crystal & space group & case & method & result \\
\hline
vacancy-ordered double perovskite dicesium tin hexaiodide & - & - & r2SCAN & largest principal effective mass of holes 1.305 m_e; splitting between the top two valence bands at the VBM 0.00 eV \\
PbF$_4$ (lead(IV) fluoride) & #139 & nanosheet, 3-layer slab & PET-OMAD-S+D3(BJ) (machine-learned potential) & cleavage energy E$_{cl}$ 0.29 J/m² \\
KSr2Ni3N3 & Pmmm & - & r2SCAN & net spin moment 0.00 Bohr magnetons per atom \\
B2 O6 Sr1 Ti1 & #148 & - & HSE06 & V/N 11.3 Å3/atom \\
As3 Na13 Zn4 & #160 & - & PBE & crystal density 2.58 g/cm^3; formation energy with respect to competing phases 55 meV/atom; cohesive energy (E$_{coh}$) 1.58 eV per atom; density of states at the Fermi level 0.26 per eV per atom \\
Co3 Ir1 Ta1 & #65 & transition: Curie & PBE force theorem & Weiss constant θ from force-theorem J$_{ij}$ 883 K; magnon bandwidth from the magnetic force theorem 573 meV; spin-wave stiffness constant (magnetic force theorem) 183 meV Å² \\
half-Heusler ScAuSn & - & - & PET-OMAD-S (machine-learned potential) & G$_{VRH}$ 43.73 GPa; Hill-averaged Young's modulus 113.6 GPa; single-crystal elastic constant C11 135.2 GPa; single-crystal elastic constant C12 73.78 GPa; single-crystal elastic constant C44 55.38 GPa; Hill-averaged Poisson ratio 0.299 \\
Au2 Sc1 Si2 Y1 & #187 & - & r2SCAN & net spin moment 0.00 Bohr magnetons per atom \\